Simulation summary

Compound	Space group	Case	Method	Remark	Result	expt.
orthorhombic NbTaLi$_2$O$_6$	Amm2	biaxial ε$_∥$ = +0.5%, (001) plane	PET-OMat-S (machine-learned potential)	-	κ$_l$,avg (300 K) 4.048 W m-1 K-1; orientation-averaged phonon thermal conductivity at 300 K for isotopically pure material 4.074 W m-1 K-1	-
4H-SiC	P6$_3$mc	biaxial ε$_∥$ = -1%, (11-20) plane	PET-OMAD-S (machine-learned potential)	-	κ$_l$,avg (300 K) 458.9 W m-1 K-1; phonon thermal conductivity κ$_{ph}$ in the plane normal to c at 300 K 497.4 W m-1 K-1; c-axis phonon thermal conductivity κ$_{ph}$ at T = 300 K 381.9 W m-1 K-1; orientation-averaged phonon thermal conductivity at 300 K for isotopically pure material 518.2 W m-1 K-1	SiC (4H, P63mc): thermal conductivity 4.8 W/(cm K) (single crystal, 5e+15 carriers per cm³, in the basal plane, 298 K, n-type, steady-state temperature difference); unstrained SiC (4H, P63mc): thermal conductivity 490 W/(m K) (300 K), thermal conductivity 324 W/(m K) (single crystal, along c, 300 K, semi-insulating)
HfZrN2O	I4mm	at 6 GPa	GGA-PBEsol	doubtful	κ$_l$,avg (300 K) 12.53 W m-1 K-1; phonon thermal conductivity κ$_{ph}$ in the plane normal to c at 300 K 15.87 W m-1 K-1; orientation-averaged phonon thermal conductivity at 300 K for isotopically pure material 12.58 W m-1 K-1	-
orthorhombic CaO$_2$	Pna2$_1$	-	PET-MAD-S 1.6 (machine-learned potential)	-	κ$_l$,avg (300 K) 7.533 W m-1 K-1; orientation-averaged phonon thermal conductivity at 300 K for isotopically pure material 7.590 W m-1 K-1	-
hexagonal LuSeF	P6$_3$/mmc	-	PET-MAD-S 1.6 (machine-learned potential)	-	κ$_l$,avg (300 K) 3.999 W m-1 K-1; phonon thermal conductivity κ$_{ph}$ in the plane normal to c at 300 K 4.025 W m-1 K-1; c-axis phonon thermal conductivity κ$_{ph}$ at T = 300 K 3.947 W m-1 K-1; orientation-averaged phonon thermal conductivity at 300 K for isotopically pure material 4.073 W m-1 K-1	-
zinc-blende SiGe	F-43m	-	r²SCAN	-	κ$_l$,avg (300 K) 136.4 W m-1 K-1; orientation-averaged phonon thermal conductivity at 300 K for isotopically pure material 208.8 W m-1 K-1	-
AlBN2	Pmn21	-	PET-MAD-S 1.6+D3(BJ) (machine-learned potential)	-	κ$_l$,avg (300 K) 69.52 W m-1 K-1; orientation-averaged phonon thermal conductivity at 300 K for isotopically pure material 70.90 W m-1 K-1	-
tetragonal CaSrO$_2$	P4/nmm	superlattice with 2/2 periodicity	PET-MAD-S 1.6 (machine-learned potential)	-	κ$_l$,avg (300 K) 7.384 W m-1 K-1; phonon thermal conductivity κ$_{ph}$ in the plane normal to c at 300 K 7.640 W m-1 K-1; c-axis phonon thermal conductivity κ$_{ph}$ at T = 300 K 6.872 W m-1 K-1; orientation-averaged phonon thermal conductivity at 300 K for isotopically pure material 7.415 W m-1 K-1	-